First-principles data

SnGaCoLa2 (P4/mmm, tetragonal) by DFT-r2SCAN → magnitude of C_Q(Co) 169 MHz, Co NQR frequency ν_NQR (highest line) 36.3 MHz, EFG V_zz (Ga) -23.9 ×10²¹ V/m², EFG asymmetry (Ga) 0.00, magnitude of C_Q(Ga) 98.9 MHz, Ga NQR frequency ν_NQR (highest line) 49.5 MHz